Calculated properties

Calculations on a Zn vacancy in rhombohedral ordered Mg0.5Zn0.5Se (space group R3m) with r²SCAN+rVV10 with HSE06 band edges yield an emission linewidth at 300 K for electron capture by the -1 charge state of 0.37 eV.

With r²SCAN+rVV10 with HSE06 band edges, we obtain for Sr at the Rb position in cubic PtRb2Cl6 (space group Fm-3m) (remark: further charges may be stable) a PL FWHM (300 K, hole capture, initial charge 0) of 0.54 eV.

Calculations on a Ge-on-Ti antisite defect in monoclinic TiGe2O6 (space group C2/c) with r²SCAN with HSE06 band edges (remark: further charges may be stable) yield an emission linewidth at 300 K for electron capture by the +1 charge state of 0.72 eV.

With r²SCAN+rVV10 with HSE06 band edges, we obtain for Ti at the Si position in orthorhombic SiS2 a PL FWHM (300 K, hole capture, initial charge -1) of 0.35 eV.

Calculations on N at the As position in monoclinic Ga2BaAs2 (space group P21/c) (site 4e at 0.29 0.11 0.97) with r²SCAN+rVV10 with HSE06 band edges (remark: further charges may be stable) yield a PL FWHM (300 K, hole capture, initial charge -2) of 0.33 eV.

With r²SCAN with HSE06 band edges, we obtain for interstitial Ga in Ga7BN8 (space group Cm) (remark: further charges may be stable) a PL FWHM (300 K, hole capture, initial charge +2) of 0.75 eV.

Calculations on interstitial N in monoclinic ordered In0.25Al0.75N (space group Cm) with r²SCAN with HSE06 band edges yield an emission linewidth at 300 K for electron capture by the +1 charge state of 0.74 eV.

Calculations on La on Ba's site in Ba2CaWO6 (space group I4/m) with r²SCAN with HSE06 band edges (remark: further charges may be stable) yield a PL FWHM (300 K, hole capture, initial charge 0) of 0.65 eV.

Calculations on interstitial Sc in rhombohedral Sc4Ba3O9 (space group R-3m) with r²SCAN with HSE06 band edges (remark: further charges may be stable) yield a PL FWHM (300 K, hole capture, initial charge +2) of 0.57 eV.

With r²SCAN with HSE06 band edges, we obtain for Co at the Ga position in beta-Ga2O3 (site 4i at 0.34 0 0.19) an emission linewidth at 300 K for electron capture by the +1 charge state of 0.55 eV.

Calculations on Si on B's site in chalcopyrite CuBSe2 (space group I-42d) with r²SCAN with HSE06 band edges yield a PL FWHM (300 K, hole capture, initial charge -1) of 0.22 eV.

With r²SCAN with HSE06 band edges, we obtain for Mg at the Al position in orthorhombic AlLi5O4 (space group Pbca) (remark: further charges may be stable) an emission linewidth at 300 K for electron capture by the 0 charge state of 0.74 eV.

With r²SCAN with HSE06 band edges, we obtain for Li at the Zn position in tetragonal Al2ZnGeN4 (space group I-42m) (remark: further charges may be stable) an emission linewidth at 300 K for electron capture by the 0 charge state of 0.57 eV.

Calculations on the Cr interstitial in orthorhombic Si2ON2 (space group Cmc21) with HSE (remark: further charges may be stable) yield an emission linewidth at 300 K for electron capture by the +2 charge state of 0.79 eV.

Calculations on Li on Zn's site in LiNbO3-type ZnGeO3 (space group R3c) with r²SCAN with HSE06 band edges (remark: further charges may be stable) yield an emission linewidth at 300 K for electron capture by the 0 charge state of 0.57 eV.

With HSE, we obtain for the Cu interstitial in β-YF3 (remark: further charges may be stable) an emission linewidth at 300 K for electron capture by the +2 charge state of 0.89 eV.

Calculations on Cr at the Mg position in cubic MgEr2Se4 (space group Fd-3m) with r²SCAN+rVV10 with HSE06 band edges yield an emission linewidth at 300 K for electron capture by the +1 charge state of 0.35 eV.

Calculations on Ni at the Bi position in tetradymite-type Bi2TeSe2 with r²SCAN+rVV10 with HSE06 band edges (remark: further charges may be stable) yield an emission linewidth at 300 K for electron capture by the +1 charge state of 0.30 eV.

Calculations on Ni at the Ga position in tetragonal Ga2GeTe (space group I-42d) with r²SCAN+rVV10 with HSE06 band edges yield a PL FWHM (300 K, hole capture, initial charge -2) of 0.19 eV.

With r²SCAN with HSE06 band edges, we obtain for a Na vacancy in low carnegieite (AlNaSiO4) (site 4a at 0.02 0.05 0) (remark: further charges may be stable) an emission linewidth at 300 K for electron capture by the 0 charge state of 0.85 eV.

Calculations on Ga on Li's site in K2LiGaF6 (space group Fm-3m) with r²SCAN with HSE06 band edges (remark: further charges may be stable) yield a PL FWHM (300 K, hole capture, initial charge 0) of 0.91 eV.

With r²SCAN with HSE06 band edges, we obtain for interstitial F in KY3F10 (space group Fm-3m) an emission linewidth at 300 K for electron capture by the 0 charge state of 0.87 eV.

With r²SCAN with HSE06 band edges, we obtain for a Sb vacancy in cubic FeNbSb (space group F-43m) a PL FWHM (300 K, hole capture, initial charge -1) of 0.21 eV.

Calculations on interstitial Sb in PbSb2O6-type CaSb2O6 (space group P-31m) with r²SCAN with HSE06 band edges (remark: further charges may be stable) yield an emission linewidth at 300 K for electron capture by the +2 charge state of 0.55 eV.